Computed values

r2SCAN+rVV10 with HSE06 band edges predicts that Pnma BaBr2(001) on P4/nmm SrHBr(001) has a band offset VBM(BaBr2) − VBM(SrHBr) of 0.05 eV and a band offset CBM(BaBr2) − CBM(SrHBr) of 0.47 eV.

r2SCAN+rVV10 with HSE06 band edges gives the hexagonal beryllium oxide (10-10)/indium monoselenide (0001) (P63/mmc) interface a band offset VBM(BeO) − VBM(InSe) of -2.86 eV and a band offset CBM(BeO) − CBM(InSe) of 5.62 eV.

r2SCAN+rVV10 with HSE06 band edges gives the orthorhombic silver thiophosphate (100)/cubic aluminum arsenide (110) interface a band offset VBM(Ag3PS4) − VBM(AlAs) of -1.01 eV and a band offset CBM(Ag3PS4) − CBM(AlAs) of -0.697 eV.

r2SCAN+rVV10 with HSE06 band edges predicts that Fd-3m Mg2GeO4(110) on Fd-3m ZnFe2O4(110) has a band offset VBM(Mg2GeO4) − VBM(ZnFe2O4) of -1.70 eV and a band offset CBM(Mg2GeO4) − CBM(ZnFe2O4) of 0.663 eV.

r2SCAN+rVV10 with HSE06 band edges gives Pnma SrZrO3(010) on Pm-3m KZnF3(100) a band offset VBM(SrZrO3) − VBM(KZnF3) of 1.75 eV and a band offset CBM(SrZrO3) − CBM(KZnF3) of 0.681 eV.

r2SCAN+rVV10 with HSE06 band edges gives the cubic lithium sulfide (111)/apatite Ca5P3O12F (11-20) interface a band offset VBM(Li2S) − VBM(Ca5P3O12F) of 2.48 eV and a band offset CBM(Li2S) − CBM(Ca5P3O12F) of -0.744 eV.

r2SCAN+rVV10 predicts that the chalcopyrite magnesium germanium phosphide (100)/tetragonal Si3Ge (110) [diamond structure (100)] interface, fit 3 (remark: not checked against measurements) has a band offset VBM(MgGeP2) − VBM(Si3Ge) of -0.55 eV and a band offset CBM(MgGeP2) − CBM(Si3Ge) of 0.68 eV.

r2SCAN+rVV10 with HSE06 band edges gives the cubic calcium sulfide (100)/tetragonal lanthanum oxyfluoride (001) interface a band offset VBM(CaS) − VBM(LaOF) of 0.986 eV and a band offset CBM(CaS) − CBM(LaOF) of -2.01 eV.

r2SCAN+rVV10 with HSE06 band edges predicts that P42/mnm TiO2(100) on P42/mnm MgSb2O6(100) has a band offset VBM(TiO2) − VBM(MgSb2O6) of 0.466 eV and a band offset CBM(TiO2) − CBM(MgSb2O6) of 0.569 eV.

r2SCAN+rVV10 with HSE06 band edges gives the fluorite-type radium fluoride (111)/tetragonal cadmium diarsenide (100) interface a band offset VBM(RaF2) − VBM(CdAs2) of -3.14 eV and a band offset CBM(RaF2) − CBM(CdAs2) of 3.76 eV.

r2SCAN+rVV10 with HSE06 band edges gives the hexagonal molybdenum diselenide (0001)/rhombohedral magnesium titanate (0001) interface a band offset VBM(MoSe2) − VBM(MgTiO3) of 1.30 eV and a band offset CBM(MoSe2) − CBM(MgTiO3) of -2.57 eV.

r2SCAN+rVV10 with HSE06 band edges predicts that the tetragonal KAgO (211)/triclinic CaGe2O5 (10-1) interface has a band offset VBM(KAgO) − VBM(CaGe2O5) of 1.50 eV and a band offset CBM(KAgO) − CBM(CaGe2O5) of -0.21 eV.

r2SCAN+rVV10 with HSE06 band edges predicts that the orthorhombic beryllium silicon nitride (100)/zircon-type zirconium silicate (110) interface has a band offset VBM(BeSiN2) − VBM(ZrSiO4) of 3.50 eV and a band offset CBM(BeSiN2) − CBM(ZrSiO4) of 3.51 eV.

r2SCAN+rVV10 with HSE06 band edges gives the cubic indium arsenide (110)/orthorhombic lanthanum indate (001) interface a band offset VBM(InAs) − VBM(LaInO3) of 2.26 eV and a band offset CBM(InAs) − CBM(LaInO3) of -1.79 eV.

r2SCAN+rVV10 gives the cubic aluminum arsenide (100)/tetragonal zinc silicon arsenide (100) interface, fit 4 (remark: not checked against measurements) a band offset VBM(AlAs) − VBM(ZnSiAs2) of -0.41 eV and a band offset CBM(AlAs) − CBM(ZnSiAs2) of -0.06 eV.

r2SCAN+rVV10 with HSE06 band edges gives the tetragonal InGaSb2 (100) [zincblende (110)]/chalcopyrite zinc tin antimonide (110) interface (remark: not checked against measurements) a band offset VBM(InGaSb2) − VBM(ZnSnSb2) of 0.02 eV and a band offset CBM(InGaSb2) − CBM(ZnSnSb2) of -0.23 eV.

r2SCAN+rVV10 with HSE06 band edges gives the tetragonal silver indium sulfide (110)/tetragonal cadmium silicon arsenide (110) interface (remark: not checked against measurements) a band offset VBM(AgInS2) − VBM(CdSiAs2) of -0.74 eV and a band offset CBM(AgInS2) − CBM(CdSiAs2) of -0.74 eV.

r2SCAN+rVV10 with HSE06 band edges gives the trigonal BaMg2As2 (0001)/cubic zinc selenide (110) interface a band offset VBM(BaMg2As2) − VBM(ZnSe) of 0.448 eV and a band offset CBM(BaMg2As2) − CBM(ZnSe) of -0.320 eV.

r2SCAN+rVV10 with HSE06 band edges gives the hexagonal indium nitride (11-20)/orthorhombic Ba2ZnAs2 (110) interface a band offset VBM(InN) − VBM(Ba2ZnAs2) of -1.12 eV and a band offset CBM(InN) − CBM(Ba2ZnAs2) of -1.55 eV.

r2SCAN+rVV10 with HSE06 band edges predicts that the orthorhombic Ba2ZnAs2 (010)/cubic aluminum arsenide (110) interface has a band offset VBM(Ba2ZnAs2) − VBM(AlAs) of 1.05 eV and a band offset CBM(Ba2ZnAs2) − CBM(AlAs) of 0.182 eV.

r2SCAN+rVV10 with HSE06 band edges predicts that the monoclinic NdCuS2 (110)/rhombohedral strontium cyanamide (01-12) interface (remark: 4f levels left out) has a band offset VBM(NdCuS2) − VBM(SrCN2) of 1.05 eV and a band offset CBM(NdCuS2) − CBM(SrCN2) of -1.28 eV.

r2SCAN+rVV10 with HSE06 band edges predicts that I-42d CuAlTe2(110) on I-42d CuGaTe2(110), fit 3 (remark: this method missed its lab check) has a band offset VBM(CuAlTe2) − VBM(CuGaTe2) of -0.31 eV and a band offset CBM(CuAlTe2) − CBM(CuGaTe2) of 0.60 eV.

r2SCAN+rVV10 with HSE06 band edges predicts that the cubic scandium fluoride (110)/cubic beryllium selenide (110) interface has a band offset VBM(ScF3) − VBM(BeSe) of -5.91 eV and a band offset CBM(ScF3) − CBM(BeSe) of -0.46 eV.

r2SCAN+rVV10 with HSE06 band edges predicts that the tetragonal InGaAs2 (100) [zincblende (110)]/triclinic Te3SeO8 (001) interface has a band offset VBM(InGaAs2) − VBM(Te3SeO8) of 2.72 eV and a band offset CBM(InGaAs2) − CBM(Te3SeO8) of -0.633 eV.